Cd3SnS2Se2 (Cmmm, No. 65), on the lattice of Pb3SnS2Se2 by DFT (PBEsol) → calculated band gap 0.0 eV